LDA run on Nb₃Te₂ (#139), +1% biaxial strain in the (001) plane finished: DOS near E_F (about ±0.2 eV) = 0.539 states/eV per atom
HSE06 run on Pt₅Mo₃ (#25) finished: DOS near E_F (about ±0.2 eV) = 0.554 states/eV per atom
PBEsol+SOC run on UGeSe (#139), +1.5% uniaxial strain along [001], other dimensions held (remark: doubtful) finished: DOS near E_F (about ±0.2 eV) = 1.470 states/eV per atom, maximum site-projected spin moment = 1.318 Bohr magnetons, largest orbital moment magnitude on any atom = 1.848 Bohr magnetons [expt.: unstrained UGeSe (UGeTe type, I4/mmm): ordered moment 0.3 μB (for U)]
PBEsol run on Y₃As₂Bi (#164), +1.6% biaxial strain in the (0001) plane finished: DOS near E_F (about ±0.2 eV) = 0.209 states/eV per atom, strain energy = 4.322 meV/atom, avg. in-plane stress (+ = tension) = 1.661 GPa
HISS run on Cu₂HfLa (#123) finished: DOS near E_F (about ±0.2 eV) = 0.762 states/eV per atom, average v_F = 4.605 10⁵ m/s
PBEsol run on PdCa₃Ba, thin (101̄0)-oriented layer, about 14 Å thick (on the ordered crystal's own axes), with La for the outermost Ba finished: DOS near E_F (about ±0.2 eV) = 1.166 states/eV per atom
LDA run on ordered Mo₀.₅W₀.₅Ge₂ (#65) finished: DOS near E_F (about ±0.2 eV) = 0.274 states/eV per atom
HSE06 run on Y₄Eu₄Ba (#139) finished: DOS near E_F (about ±0.2 eV) = 0.973 states/eV per atom, electron spin polarization in an energy window around E_F = 30.94 %, maximum site-projected spin moment = 7.164 Bohr magnetons
WC run on AgTi (#221) finished: DOS near E_F (about ±0.2 eV) = 0.939 states/eV per atom, average v_F = 2.837 10⁵ m/s, electron spin polarization in an energy window around E_F = 0.56 %, maximum site-projected spin moment = 0.602 Bohr magnetons
PBEsol run on rock-salt HgSe (#225), started as rocksalt finished: DOS near E_F (about ±0.2 eV) = 0.515 states/eV per atom, average v_F = 6.871 10⁵ m/s
r2SCAN run on NiCo₃Fe₃ (#107) finished: DOS near E_F (about ±0.2 eV) = 0.664 states/eV per atom, electron spin polarization in an energy window around E_F = -61.88 %, maximum site-projected spin moment = 2.911 Bohr magnetons
WC run on Ni₂Pd₃Fe₃ (#47) finished: DOS near E_F (about ±0.2 eV) = 0.686 states/eV per atom, electron spin polarization in an energy window around E_F = -60.47 %, maximum site-projected spin moment = 3.199 Bohr magnetons